HgCdS2 (Pna21), electrons by r2SCAN + SOC (remark: The undoped crystal's own electrons and holes change the coefficient by 10 μV/K or more up to 10¹⁸ per cm³ at 900 K, and the second set's often at heavier doping and lower temperature too. Those values hang on the gap, and on giving electrons and holes the same relaxation time. r2SCAN usually makes a gap too narrow. HSE06 gives these bands a gap of 1.33 eV) → (PF/τ)_max (300 K) 1.2 ×10¹⁰ W/(m K² s), (PF/τ)_max (600 K) 3.2 ×10¹⁰ W/(m K² s), (PF/τ)_max (900 K) 6.0 ×10¹⁰ W/(m K² s)
CuScAs2O7 (C2), positive charge carriers (holes) by HSE06 + SOC → (PF/τ)_max (300 K) 13 ×10¹⁰ W/(m K² s), (PF/τ)_max (600 K) 14 ×10¹⁰ W/(m K² s), (PF/τ)_max (900 K) 12 ×10¹⁰ W/(m K² s)